Calculated properties

## La$_2$CoS in Cmcm, #63
r²SCAN+rVV10 results
bulk modulus: 61 GPa

## rock-salt PbS
HSE06 results
bulk modulus: 58 GPa
measured: bulk modulus = 58.6 GPa (galena, single crystal, 298 K, adiabatic)

## PdPtBi in C2/m, #12
r²SCAN results
bulk modulus: 89 GPa

## MnFe$_5$Ga$_4$ in Pmmm, #47
r²SCAN results
bulk modulus: 132 GPa

## InAl3P3Bi in P3m1
PET-OMat-S (machine-learned potential) results
bulk modulus: 60 GPa

## Ba$_2$Rh$_2$Sn$_2$N in C2/m, #12
r²SCAN results
bulk modulus: 52 GPa

## Ta$_3$Cr$_3$N in Fd$\bar{3}$m, #227
r²SCAN results
bulk modulus: 257 GPa

## Cs$_2$CdCl$_3$I in I4mm, #107
GGA-PBEsol results
bulk modulus: 15 GPa

## TcSn$_{16}$Ge$_8$Si$_7$ in P$\bar{4}$, #81
r²SCAN results
bulk modulus: 59 GPa

## KCN in Pmmn
revPBE+D3, Reuss's bound, as under hydrostatic pressure results
bulk modulus: 14 GPa
measured: KCN (NaCl type, Fm-3m): bulk modulus = 14.3 GPa

## CaLa2N in R3m
r²SCAN+rVV10 results
bulk modulus: 38 GPa

## Nb$_7$Au in P4/mmm, #123
r²SCAN results
bulk modulus: 182 GPa